According to DFT-r2SCAN, Ti2GeO6 (space group #72) has a total spin moment of 0.00 μB/formula unit. According to DFT-r2SCAN, Sc3TlC (space group #221) has a net magnetic moment of 0.00 μB/formula unit. At the r2SCAN+rVV10 level, ZnMnTe2 (space group #115) shows a total spin moment per formula unit of 0.00 μB. According to r2SCAN+U, lithium iron orthosilicate (space group #14) has a total magnetic moment of 0.00 μB per formula unit. At the DFT-PBE level, SmPt2Al3 (space group #191) (remark: 4f moments left out) shows a total magnetic moment of 0.00 μB per formula unit. At the DFT-HSE06 level, SrVAlS4 (space group #125) (remark: another spin order may be lower) shows a total magnetic moment per formula unit of 2.00 μB. According to DFT-HSE06, Ti2Au3 (space group #129) (remark: other calculations of this phase find no net moment) has a net moment per formula unit of 0.76 μB. At the DFT-r2SCAN level, Ni4Ga3Ge4 (space group #148) shows a total magnetic moment per formula unit of 0.00 μB. At the PBE0 level, CaLuHfO3N (space group #62) shows a magnetic moment of 0.00 μB per formula unit. At the DFT-r2SCAN level, MnCo4Pd (space group #156) (remark: another spin order may be lower) shows a net magnetic moment of 11.36 μB/formula unit. According to AM05, Hf3MnPd2 (space group P4mm) (remark: another spin order may be lower) has a total spin moment per formula unit of 3.15 μB. At the DFT-r2SCAN level, Sm2B4O9 (space group #2) (remark: 4f moments left out) shows a total magnetic moment of 0.00 μB/formula unit.